Computed values

Within DFT-PBEsol, cubic SrCl2 is found to have a calculated E_g^dir of 5.340 eV. As measured, it has a band gap of 7.5 eV.
Cu3NbO4 (P-43m) was studied in DFT-HSE06, where its calculated E_g^dir equals 2.299 eV.
A free-standing 2D crystal of ordered In0.5Ga0.5Te (2L, θ = 180°, Te-over-hollow registry) was studied in HSE06@PBE, where its calculated E_g^dir equals 1.354 eV.
Within DFT-PBE, a free-standing 2D crystal of Bi5SbS9 is found to have a calculated E_g^dir of 1.111 eV.
antifluorite Li2Te (Fm-3m) was studied in HSE06@PBE, where its calculated E_g^dir equals 4.040 eV.
antifluorite Li2O (at 3 GPa) was studied in DFT-PBEsol, where its calculated E_g^dir equals 5.584 eV.
ordered In0.5Al0.5N (Pmn2_1) (at 4.5 GPa) was studied in HSE03, where its calculated E_g^dir equals 1.961 eV. Measurements on In0.5Al0.5N (alloy, wurtzite, P63mc) find an optical gap of 2.56 eV (film, sputtered on sapphire, degenerate n-type 10^20-10^21 cm-3, Burstein-Moss shifted).
CsAu (Pm-3m) (-3.6% uniaxial strain along [001]) was studied in HSE06@PBE, where its calculated E_g^dir equals 1.447 eV.
Sn2Se3S (R-3m) was studied in DFT-r2SCAN, where its calculated E_g^dir equals 0.681 eV.
SnGeSi4O12 (C2) (-2% isotropic strain within the (001) plane) was studied in HSE06@PBE, where its calculated E_g^dir equals 5.570 eV.
Within r2SCAN0, beta-H2CdO2 is found to have a calculated E_g^dir of 4.770 eV.
CaO ([001] axis strained uniaxially by +1.5%) was studied in HSE06@PBE, where its calculated E_g^dir equals 6.003 eV. Experimentally, unstrained CaO (NaCl structure, Fm-3m) has a smallest direct gap of 6.88 eV (2 K, at X).